Calculated properties

Crystal; Space group; Case; Method; Remark; Result
AgInSTe; Cc; holes; r²SCAN + SOC; The undoped crystal's own electrons and holes change the coefficient by 10 μV/K or more up to 10¹⁹ per cm³ at 900 K, and the second set's often at heavier doping and lower temperature too. Those values, of which some even have their sign reversed, hang on the gap, and on giving electrons and holes the same relaxation time. r2SCAN usually makes a gap too narrow. HSE06 gives these bands a gap of 1.09 eV; highest power factor over relaxation time (with a coefficient of at least 100 microvolt per K, 300 K) 6.3 ×10¹⁰ W/(m K² s)
chalcopyrite GeP2Zn; I-42d; electrons; r²SCAN + SOC; -; "highest power factor over relaxation time (300 K) 20 ×10¹⁰ W/(m K² s); highest power factor over relaxation time (600 K) 67 ×10¹⁰ W/(m K² s); highest power factor over relaxation time (900 K) 120 ×10¹⁰ W/(m K² s)"
BiCuOTe; P4/nmm; electrons; r²SCAN + SOC; The undoped crystal's own electrons and holes change the coefficient by 10 μV/K or more up to 10²⁰ per cm³ at 300 K, up to 10²⁰ at 600 K and up to 10²¹ at 900 K, and the second set's often at heavier doping and lower temperature too. Those values, of which some even have their sign reversed, hang on the overlap, and on giving electrons and holes the same relaxation time. r2SCAN can close a real gap. HSE06 gives these bands a gap of 0.20 eV; "highest power factor over relaxation time (with a coefficient of at least 100 microvolt per K, 600 K) 32 ×10¹⁰ W/(m K² s); highest power factor over relaxation time (with a coefficient of at least 100 microvolt per K, 900 K) 49 ×10¹⁰ W/(m K² s)"
intermetallic LaCoAl4; Pmma; electrons; r²SCAN + SOC; The undoped crystal's own electrons and holes change the coefficient by 10 μV/K or more up to 10²¹ per cm³ at 300 K, up to 10²¹ at 600 K and up to 10²¹ at 900 K, and the second set's often at heavier doping and lower temperature too. Those values hang on the overlap, and on giving electrons and holes the same relaxation time. HSE06 gives these bands no gap; "highest power factor over relaxation time (300 K) 6.7 ×10¹⁰ W/(m K² s); highest power factor over relaxation time (600 K) 11 ×10¹⁰ W/(m K² s); highest power factor over relaxation time (900 K) 9.7 ×10¹⁰ W/(m K² s)"
As2STe2; R-3m; holes; HSE06 + SOC; -; "highest power factor over relaxation time (300 K) 28 ×10¹⁰ W/(m K² s); highest power factor over relaxation time (600 K) 74 ×10¹⁰ W/(m K² s); highest power factor over relaxation time (900 K) 110 ×10¹⁰ W/(m K² s)"
Al2MgSe2Te2; C2; holes; r²SCAN + SOC; -; "highest power factor over relaxation time (300 K) 24 ×10¹⁰ W/(m K² s); highest power factor over relaxation time (600 K) 41 ×10¹⁰ W/(m K² s); highest power factor over relaxation time (900 K) 47 ×10¹⁰ W/(m K² s)"
AsBaInO; Pmc2_1; electrons; r²SCAN + SOC; The undoped crystal's own electrons and holes change the coefficient by 10 μV/K or more up to 10¹⁸ per cm³ at 900 K, and the second set's often at heavier doping and lower temperature too. Those values hang on the gap, and on giving electrons and holes the same relaxation time. r2SCAN usually makes a gap too narrow. HSE06 gives these bands a gap of 1.08 eV; "highest power factor over relaxation time (300 K) 3.1 ×10¹⁰ W/(m K² s); highest power factor over relaxation time (600 K) 8.9 ×10¹⁰ W/(m K² s); highest power factor over relaxation time (900 K) 18 ×10¹⁰ W/(m K² s)"
bulk Janus 2H-MoSSe; -; electrons; r²SCAN + SOC; The undoped crystal's own electrons and holes change the coefficient by 10 μV/K or more up to 10¹⁸ per cm³ at 900 K, and the second set's often at heavier doping and lower temperature too. Those values hang on the gap, and on giving electrons and holes the same relaxation time. r2SCAN usually makes a gap too narrow. HSE06 gives these bands a gap of 1.35 eV; highest power factor over relaxation time (with a coefficient of at least 100 microvolt per K, 300 K) 29 ×10¹⁰ W/(m K² s)